Crystal	Symmetry	Method	Remark	Result
CuNi2CrO6	I41/amd, #141	r2SCAN+U	-	magnetic moment 0.00 μB/formula unit
WCI2	Imm2, #44	r2SCAN+rVV10	-	magnetic moment per formula unit 0.00 μB
Sr3ZrBi5	P63/mcm, #193	r2SCAN+rVV10	-	net moment 0.00 μB/formula unit
BaMnF6	R-3	r2SCAN+U	-	total spin moment 3.00 μB per formula unit
Ta2CrB6	P6/mmm, #191	DFT (r2SCAN)	-	total spin moment 2.45 μB per formula unit
NbFeNiGa	I-4m2, #119	MS-B86bl	other calculations of this phase find no net moment	magnetic moment per formula unit 1.99 μB
MnNi3	I4/mmm	DFT (r2SCAN)	-	net moment per formula unit 5.65 μB
RhTe6I3	R-3c, #167	r2SCAN+D4	-	magnetic moment per formula unit 0.00 μB
KC8	Fmmm, #69	DFT (r2SCAN)	-	magnetic moment 0.00 μB per formula unit
HgGeTe5	I-4	r2SCAN+rVV10	-	magnetic moment 0.00 μB/formula unit
Cs5BaMg6Mn6Bi12	Pmm2	DFT (r2SCAN)	-	net moment 0.01 μB/formula unit
Mg3Pd	Cmcm	DFT (r2SCAN)	-	net moment 0.00 μB/formula unit
CoCuAs	P4/nmm, #129	DFT (r2SCAN)	-	magnetic moment 0.58 μB per formula unit
Ca16Cr15MoO48	P-1, #2	r2SCAN+U	the magnetic order is undecided	total magnetic moment per formula unit 4.0 μB
FeSeSN3Cl2	P-1, #2	rev-vdW-DF2	another spin order may be lower	net magnetic moment 1.00 μB/formula unit
MgZrO3	R3c	hybrid DFT (HSE06)	-	net magnetic moment 0.00 μB per formula unit
MnFePtNi	Pmmm, #47	DFT-PBE	another spin order may be lower	total spin moment 7.12 μB per formula unit
NaPu(HF2)2F2	P21/c, #14	r2SCAN+U	-	net moment 0.00 μB/formula unit
Cu2MgO4	I41/amd, #141	r2SCAN+U	-	magnetic moment per formula unit 0.00 μB
Cs2NaMoF6	Fm-3m, #225	Hartree-Fock	other calculations of this phase find no net moment	magnetic moment 3.0 μB/formula unit
CsZr3CoP2S2	P21/m, #11	DFT (r2SCAN)	-	net moment 0.00 μB/formula unit
Ni(ClO3)2	P21, #4	r2SCAN+U	the magnetic order is undecided	total spin moment 2.00 μB/formula unit
CsTaWO6	Imma, #74	DFT (r2SCAN)	-	magnetic moment 0.00 μB/formula unit
La2Zn2SbAsO2	P2/m, #10	HSEsol	-	magnetic moment 0.00 μB/formula unit
YTa2Os3	P4mm, #99	DFT (r2SCAN)	-	magnetic moment 0.20 μB/formula unit
ZrTiCo2	Fm-3m, #225	DFT (r2SCAN)	-	magnetic moment 1.85 μB per formula unit
DyRh2P2	P4/nmm, #129	DFT (r2SCAN)	4f moments left out	magnetic moment 0.00 μB/formula unit
La4Fe3ZnSi4	P-42m, #111	DFT (r2SCAN)	the magnetic order is undecided	magnetic moment 1.47 μB/formula unit
CsAcTe2	R-3m, #166	r2SCAN+rVV10	-	magnetic moment 0.00 μB per formula unit
ZnCdNi4O8	F-43m, #216	DFT-PBEsol	another spin order may be lower	net moment per formula unit 3.86 μB
rutile-type TaO2	-	optB86b-vdW	-	net moment 0.00 μB/formula unit
Ti3Cu2In3	P-62m, #189	DFT (r2SCAN)	-	net moment 0.97 μB/formula unit